compound & space group & functional & remark & result & lab value \\
\hline
CaB$_2$C$_4$ & Amm2 & DFT-r2SCAN & - & density 2.30 g/cm³; energy above competing phases -13 meV/atom; cohesive energy 6.74 eV/atom & - \\
Cs$_2$MgSnCl$_6$ & Fm$\bar{3}$m & r2SCAN+rVV10 & - & volume 29.4 Å³ per atom & - \\
L12 LaPd$_3$ & - & DFT-r2SCAN & without LO-TO splitting & highest zone-center phonon 150 cm⁻¹ & - \\
TiBeSi & P$\bar{6}$m2 & DFT-r2SCAN & - & density 3.73 g/cm³; energy above competing phases 43 meV/atom; cohesive energy 4.93 eV/atom; states at Fermi level 0.21 per eV per atom & - \\
anti-ReO3 tricopper nitride & - & DFT-r2SCAN & - & formation energy 0.24 eV per atom & formation enthalpy = 17.7 kcal/mol \\
WOs$_3$ & P6$_3$/mmc & DFT-PBE & - & density 21.27 g/cm³; energy above competing phases 26 meV/atom; cohesive energy 8.43 eV/atom; states at Fermi level 0.64 per eV per atom & - \\
MnVO$_3$-I & - & DFT-r2SCAN & - & computed least direct gap 0.71 eV & - \\
ZnTe, doped with 10^16.9 cm⁻³ Cu, grown at 650 °C with anion share 0.93 & - & VASP (PBEsol with hybrid band edges) & in holes, at the solubility limit & log10 of the doping limit per cm³ 18.36 & - \\